DFT results

V2MoSi6 (C222)
functional: DFT (r2SCAN)
energy above hull: 12 meV/atom
cohesive energy: 5.23 eV/atom
states at Fermi level: 0.39 per eV per atom
unenhanced Sommerfeld coefficient: 8.19 mJ/(mol K²)
density: 5.28 g/cm³

CuIrLa2As2O2 (P-4m2)
functional: DFT (r2SCAN)
energy above hull: 43 meV/atom
cohesive energy: 5.74 eV/atom
states at Fermi level: 0.39 per eV per atom
unenhanced Sommerfeld coefficient: 7.44 mJ/(mol K²)
density: 8.14 g/cm³
formation energy with spin-orbit coupling: -1.955 eV/atom

In4YLa (F-43m)
functional: DFT (r2SCAN)
energy above hull: 89 meV/atom
cohesive energy: 3.48 eV/atom
states at Fermi level: 0.44 per eV per atom
unenhanced Sommerfeld coefficient: 6.30 mJ/(mol K²)
density: 7.24 g/cm³

PtY4Te2S (P2/m)
functional: r2SCAN+rVV10
energy above hull: 40 meV/atom
cohesive energy: 5.64 eV/atom
states at Fermi level: 0.49 per eV per atom
unenhanced Sommerfeld coefficient: 9.36 mJ/(mol K²)
density: 6.66 g/cm³
formation energy with spin-orbit coupling: -1.686 eV/atom

MoSi2-type FeAl2 (I4/mmm)
functional: DFT (r2SCAN)
energy above hull: 0.0 meV/atom
cohesive energy: 4.21 eV/atom
states at Fermi level: 0.007 per eV per atom
unenhanced Sommerfeld coefficient: 0.051 mJ/(mol K²)
density: 4.81 g/cm³

Zn7RhLa2 (P-4m2)
functional: DFT (r2SCAN)
energy above hull: 64 meV/atom
cohesive energy: 2.76 eV/atom
states at Fermi level: 0.57 per eV per atom
unenhanced Sommerfeld coefficient: 13.4 mJ/(mol K²)
density: 7.29 g/cm³

Mg2Au5 (C2/c)
functional: DFT (r2SCAN)
energy above hull: 34 meV/atom
cohesive energy: 3.34 eV/atom
states at Fermi level: 0.26 per eV per atom
unenhanced Sommerfeld coefficient: 4.27 mJ/(mol K²)
density: 14.06 g/cm³
formation energy with spin-orbit coupling: -0.409 eV/atom

Ag2Mg3Y (P63/mmc)
functional: DFT (r2SCAN)
energy above hull: 22 meV/atom
cohesive energy: 2.70 eV/atom
states at Fermi level: 0.64 per eV per atom
unenhanced Sommerfeld coefficient: 9.06 mJ/(mol K²)
density: 4.85 g/cm³

Y3Zn9Al2 (Immm)
functional: DFT (r2SCAN)
energy above hull: 8 meV/atom
cohesive energy: 2.75 eV/atom
states at Fermi level: 0.38 per eV per atom
unenhanced Sommerfeld coefficient: 12.6 mJ/(mol K²)
density: 6.09 g/cm³

CuCo5Mg2B2 (Pbam)
functional: DFT (r2SCAN)
energy above hull: 103 meV/atom
cohesive energy: 4.37 eV/atom
states at Fermi level: 0.43 per eV per atom
unenhanced Sommerfeld coefficient: 10.2 mJ/(mol K²)
density: 6.64 g/cm³

AgPt4Sr2Sb3 (P-4m2)
functional: DFT (r2SCAN)
energy above hull: 0.0 meV/atom
cohesive energy: 4.47 eV/atom
states at Fermi level: 0.37 per eV per atom
unenhanced Sommerfeld coefficient: 8.7 mJ/(mol K²)
density: 10.42 g/cm³
formation energy with spin-orbit coupling: -0.755 eV/atom

Rh2NiGe (Fmmm)
functional: DFT (r2SCAN)
energy above hull: 61 meV/atom
cohesive energy: 5.14 eV/atom
states at Fermi level: 0.76 per eV per atom
unenhanced Sommerfeld coefficient: 7.16 mJ/(mol K²)
density: 10.77 g/cm³

Ga5ZnAg6 (C2/m)
functional: DFT (r2SCAN)
energy above hull: 64 meV/atom
cohesive energy: 2.70 eV/atom
states at Fermi level: 0.31 per eV per atom
unenhanced Sommerfeld coefficient: 8.8 mJ/(mol K²)
density: 8.72 g/cm³

Ga2ZnSr3 (Cmmm)
functional: DFT (r2SCAN)
energy above hull: 89 meV/atom
cohesive energy: 2.41 eV/atom
states at Fermi level: 0.59 per eV per atom
unenhanced Sommerfeld coefficient: 8.34 mJ/(mol K²)
density: 4.42 g/cm³

Ga2Pd2LaBa (P-3m1)
functional: DFT (r2SCAN)
energy above hull: 50 meV/atom
cohesive energy: 4.06 eV/atom
states at Fermi level: 0.64 per eV per atom
unenhanced Sommerfeld coefficient: 9.06 mJ/(mol K²)
density: 6.95 g/cm³

V3InC (Cmcm)
functional: DFT (r2SCAN)
energy above hull: 94 meV/atom
cohesive energy: 5.08 eV/atom
states at Fermi level: 0.34 per eV per atom
unenhanced Sommerfeld coefficient: 4.00 mJ/(mol K²)
density: 6.79 g/cm³

CoSrAs2 (P4/nmm)
functional: DFT (r2SCAN)
energy above hull: 71 meV/atom
cohesive energy: 3.75 eV/atom
states at Fermi level: 0.48 per eV per atom
unenhanced Sommerfeld coefficient: 4.52 mJ/(mol K²)
density: 5.86 g/cm³

RuCuSrO5 (C2/c)
functional: DFT (r2SCAN)
energy above hull: 100 meV/atom
cohesive energy: 4.75 eV/atom
states at Fermi level: 0.40 per eV per atom
unenhanced Sommerfeld coefficient: 7.52 mJ/(mol K²)
density: 5.47 g/cm³

Ca2RhPtN (P4/mmm)
functional: DFT (r2SCAN)
energy above hull: 86 meV/atom
cohesive energy: 4.78 eV/atom
states at Fermi level: 0.42 per eV per atom
unenhanced Sommerfeld coefficient: 5.00 mJ/(mol K²)
density: 7.12 g/cm³
formation energy with spin-orbit coupling: -0.730 eV/atom

Rh3LaSb (Cmcm)
functional: DFT (r2SCAN)
energy above hull: 73 meV/atom
cohesive energy: 5.20 eV/atom
states at Fermi level: 0.61 per eV per atom
unenhanced Sommerfeld coefficient: 7.15 mJ/(mol K²)
density: 9.84 g/cm³
formation energy with spin-orbit coupling: -0.637 eV/atom

Al2InMg5 (I4/mcm)
functional: DFT (r2SCAN)
energy above hull: 83 meV/atom
cohesive energy: 2.25 eV/atom
states at Fermi level: 0.37 per eV per atom
unenhanced Sommerfeld coefficient: 7.04 mJ/(mol K²)
density: 2.76 g/cm³

GaTi8C4 (I4/m)
functional: DFT (r2SCAN)
energy above hull: 54 meV/atom
cohesive energy: 6.20 eV/atom
states at Fermi level: 0.59 per eV per atom
unenhanced Sommerfeld coefficient: 17.9 mJ/(mol K²)
density: 4.80 g/cm³

C16H6CuN8 (P-1)
functional: r2SCAN+rVV10
energy above hull: 455 meV/atom
cohesive energy: 5.46 eV/atom
states at Fermi level: 0.09 per eV per atom
unenhanced Sommerfeld coefficient: 6.2 mJ/(mol K²)
density: 1.65 g/cm³

Ga2Y7Te2 (Imm2)
functional: DFT (r2SCAN)
energy above hull: 1 meV/atom
cohesive energy: 4.44 eV/atom
states at Fermi level: 0.47 per eV per atom
unenhanced Sommerfeld coefficient: 12.1 mJ/(mol K²)
density: 5.48 g/cm³
formation energy with spin-orbit coupling: -0.890 eV/atom

ordered ScHf0.5Zr0.5 (R3m)
functional: DFT (r2SCAN)
energy above hull: 69 meV/atom
cohesive energy: 4.97 eV/atom
states at Fermi level: 1.15 per eV per atom
unenhanced Sommerfeld coefficient: 5.42 mJ/(mol K²)
density: 6.35 g/cm³
formation energy with spin-orbit coupling: 0.053 eV/atom

Zn2IrBa (Cmcm)
functional: DFT (r2SCAN)
energy above hull: 51 meV/atom
cohesive energy: 3.36 eV/atom
states at Fermi level: 0.66 per eV per atom
unenhanced Sommerfeld coefficient: 6.20 mJ/(mol K²)
density: 8.30 g/cm³
formation energy with spin-orbit coupling: -0.316 eV/atom

Sb3O2S2 (C2/m)
functional: r2SCAN+rVV10
energy above hull: 83 meV/atom
cohesive energy: 3.65 eV/atom
states at Fermi level: 0.26 per eV per atom
unenhanced Sommerfeld coefficient: 4.27 mJ/(mol K²)
density: 5.37 g/cm³
formation energy with spin-orbit coupling: -0.750 eV/atom

Pt4MgGe2 (P42/mnm)
functional: DFT (r2SCAN)
energy above hull: 169 meV/atom
cohesive energy: 5.05 eV/atom
states at Fermi level: 0.49 per eV per atom
unenhanced Sommerfeld coefficient: 8.12 mJ/(mol K²)
density: 13.38 g/cm³
formation energy with spin-orbit coupling: -0.422 eV/atom

BiPdMg3 (P21/m)
functional: DFT (r2SCAN)
energy above hull: 90 meV/atom
cohesive energy: 2.68 eV/atom
states at Fermi level: 0.30 per eV per atom
unenhanced Sommerfeld coefficient: 3.55 mJ/(mol K²)
density: 5.90 g/cm³
formation energy with spin-orbit coupling: -0.361 eV/atom

IrNi3Zr2Si4 (P-4m2)
functional: DFT (r2SCAN)
energy above hull: 2 meV/atom
cohesive energy: 6.00 eV/atom
states at Fermi level: 0.28 per eV per atom
unenhanced Sommerfeld coefficient: 6.6 mJ/(mol K²)
density: 7.88 g/cm³
formation energy with spin-orbit coupling: -0.884 eV/atom

Au3La2 (R-3m)
functional: DFT (r2SCAN)
energy above hull: 59 meV/atom
cohesive energy: 4.46 eV/atom
states at Fermi level: 0.85 per eV per atom
unenhanced Sommerfeld coefficient: 10.00 mJ/(mol K²)
density: 10.77 g/cm³
formation energy with spin-orbit coupling: -0.859 eV/atom

LaCa5 (P-6m2)
functional: DFT (r2SCAN)
energy above hull: 5 meV/atom
cohesive energy: 2.39 eV/atom
states at Fermi level: 0.46 per eV per atom
unenhanced Sommerfeld coefficient: 6.54 mJ/(mol K²)
density: 2.21 g/cm³